First-principles data

Task: estimate the Vashishta (force field) result for WZ InP.
Answer: unit cell volume (4 atoms) 103.4 Å³ and volume per atom 25.84 Å³

Q: What does PET-OMat-S (machine-learned potential) give for orthorhombic AlSb [Cmcm]?
A: The unit cell volume is 197.4 Å³ and the number of formula units Z is 4.

Task: estimate the PET-OMat-S (machine-learned potential) result for tetragonal CSi₇ [P4̄m2].
Answer: cell volume 140.5 Å³ and number of formula units Z 1

Q: What does r²SCAN give for tetragonal TiGa₃ [I4/mmm]?
A: The volume of the unit cell is 245.8 Å³ and the number of formula units Z is 4.

Q: What does SevenNet-l3i5 (machine-learned potential) give for orthorhombic Zr₂Pt₃Si₄ [Cmce]?
A: The cell volume V is 574.0 Å³ and the number of atoms in the cell is 36.

Task: estimate the PBEsol+D3(BJ) result for RbLiSO4 [F-43m].
Answer: unit cell volume 446.8 Å³ and number of formula units Z 4

Task: estimate the HSE result for monoclinic Fr₂Na₃I₃Cl₂ [Cm].
Answer: volume of the conventional unit cell (20 atoms) 798.3 Å³

Q: What does vdW-DF3-opt1 give for Rb2TeCl4Br2 [I4/mmm]?
A: The unit cell volume is 544.9 Å³ and the number of atoms in the cell is 18.

Q: What does r2SCANh give for double perovskite Ba₂LuSbO₆?
A: The cell volume is 581.2 Å³ and the number of atoms in the cell is 40.

Task: estimate the r2SCAN+rVV10 result for CsHgBr3 [P3121].
Answer: volume of the conventional unit cell (15 atoms) 538.8 Å³

Task: estimate the r2SCAN+U result for rhombohedral Zn₃Cr₃O₈ [R3̄m].
Answer: unit cell volume (hexagonal axes, 42 atoms) 435.1 Å³ and volume per atom 10.36 Å³

Task: estimate the SOGGA11 result for Hf2IrNi3 [R-3m].
Answer: volume of the unit cell (hexagonal axes, 18 atoms) 272.2 Å³ and volume per atom 15.12 Å³